DFT (PBEsol) gives GaHgSbSe (space group R3m) a volume of the conventional unit cell (hexagonal axes) of 344.1 Å³, a number of atoms in the cell of 12 and a volume per atom of 28.68 Å³.

r2SCAN+rVV10 gives ZnCu$_2$GeTeS$_3$ (space group P1) a volume of the conventional unit cell (8 atoms) of 161.7 Å³.

hybrid DFT (HSE06) predicts that SnInZn$_2$Ba (space group I$\bar{4}$m2) has a volume of the conventional unit cell (10 atoms) of 255.7 Å³.

PET-MAD-S 1.6 (machine-learned potential) predicts that NbTi$_2$CN$_2$ (space group I4/mmm) has a volume of the conventional unit cell (12 atoms) of 122.3 Å³.

DFT (r2SCAN) predicts that TiTaB2 (space group Amm2) has a volume of the conventional unit cell (8 atoms) of 86.97 Å³ and a volume per atom of 10.87 Å³.

MACE-MPA-0 (machine-learned potential) predicts that WTa$_3$C$_4$ (space group C2/m) has a volume of the conventional unit cell of 176.1 Å³ and a number of atoms in the cell of 16.

PET-OMAD-S+D3(BJ) (machine-learned potential) gives PbSiCl$_6$ (space group C2) a volume of the conventional unit cell of 447.6 Å³, a number of formula units Z of 2 and a volume per atom of 27.98 Å³.

PET-MAD-S 1.6 (machine-learned potential) gives TaTiNb5Pd (space group Immm) a volume of the conventional unit cell (16 atoms) of 279.1 Å³.

DFT (r2SCAN) predicts that Ge$_2$Ru$_3$O$_{10}$ (space group Cmmm) has a volume of the conventional unit cell of 604.8 Å³, a number of atoms in the cell of 60 and a volume per atom of 10.08 Å³.

rev-vdW-DF2 predicts that Zr$_2$HfSe$_2$Te$_4$ (space group Cm) has a volume of the conventional unit cell of 512.3 Å³, a number of formula units Z of 2 and a volume per atom of 28.46 Å³.

DFT (LDA) gives Cr (space group I$\bar{4}$3m) a volume of the conventional unit cell of 645.8 Å³ and a number of atoms in the cell of 58.

HSE06+D3 gives MoSe$_2$ (space group P$\bar{6}$m2) a volume of the conventional unit cell of 65.79 Å³, a number of atoms in the cell of 3 and a volume per atom of 21.93 Å³.

SevenNet-l3i5 (machine-learned potential) predicts that Zn$_3$MgO$_4$ (space group P3m1) has a volume of the conventional unit cell of 98.93 Å³, a number of formula units Z of 1 and a volume per atom of 12.37 Å³.

hybrid DFT (HSE06) predicts that SnGaLaCa (space group Amm2) has a volume of the conventional unit cell of 236.2 Å³, a number of atoms in the cell of 8 and a volume per atom of 29.52 Å³.

MACE-MPA-0 (machine-learned potential) gives In$_2$PdNi (space group Pmm2) a volume of the conventional unit cell (Z = 3) of 201.6 Å³ and a volume per atom of 16.80 Å³.

DFT (r2SCAN) gives CuPt$_3$NiY (space group P$\bar{6}$m2) a volume of the conventional unit cell (6 atoms) of 99.00 Å³.

DFT (r2SCAN) predicts that ThSe$_2$O$_6$ (space group Pnnm) has a volume of the conventional unit cell (Z = 2) of 376.7 Å³.

DFT (r2SCAN) predicts that Zn$_2$MgCaSe$_4$ (space group Amm2) has a volume of the conventional unit cell of 444.9 Å³, a number of atoms in the cell of 16 and a volume per atom of 27.80 Å³.

DFT (PBEsol) gives RhAl (space group P42/mmc) a volume of the conventional unit cell (Z = 4) of 111.3 Å³ and a volume per atom of 13.91 Å³.

SG4 predicts that Sc$_6$As$_2$SeS (space group Pm) has a volume of the conventional unit cell of 203.9 Å³ and a number of atoms in the cell of 10.

DFT (r2SCAN) gives NiNbBaAs$_2$ (space group I$\bar{4}$m2) a volume of the conventional unit cell (Z = 2) of 222.4 Å³.

DFT (PBEsol) gives Ga$_2$SrS$_2$Se$_2$ (space group Cccm) a volume of the conventional unit cell of 689.0 Å³ and a number of atoms in the cell of 28.

PW91 gives Ru (space group Fm-3m) a volume of the conventional unit cell of 55.55 Å³, a number of atoms in the cell of 4 and a volume per atom of 13.89 Å³.

MACE-MPA-0+D3(BJ) (machine-learned potential) predicts that GeSi2O6 (space group C222) has a volume of the conventional unit cell of 263.6 Å³, a number of atoms in the cell of 18 and a volume per atom of 14.64 Å³.

DFT (PBE) predicts that Cr3GeN (space group R-3m) has a volume of the conventional unit cell (hexagonal axes, Z = 3) of 170.6 Å³ and a volume per atom of 11.37 Å³.

r2SCAN+U gives FeNpO4 (space group P21/c) a volume of the conventional unit cell of 155.4 Å³, a number of formula units Z of 2 and a volume per atom of 12.95 Å³.

DFT (r2SCAN) predicts that In$_3$P$_2$Sb (space group I$\bar{4}$m2) has a volume of the conventional unit cell of 344.0 Å³ and a number of atoms in the cell of 12.

r2SCAN+D4 predicts that Zn$_2$MgTe$_3$ (space group Cmc2$_1$) has a volume of the conventional unit cell (Z = 4) of 718.2 Å³.

DFT (LDA) predicts that L12 Co$_3$Ti (remark: doubtful) has a volume of the conventional unit cell of 42.55 Å³ and a number of formula units Z of 1.

DFT (r2SCAN) gives SiTe$_3$ (space group Pnma) a volume of the conventional unit cell of 568.0 Å³, a number of atoms in the cell of 16 and a volume per atom of 35.50 Å³.

hybrid DFT (HSE06) predicts that Cu$_2$Na$_4$PSb (space group Amm2) has a volume of the conventional unit cell of 358.7 Å³, a number of formula units Z of 2 and a volume per atom of 22.42 Å³.

r2SCAN+D3 predicts that β-AlLi has a volume of the conventional unit cell (Z = 8) of 248.6 Å³.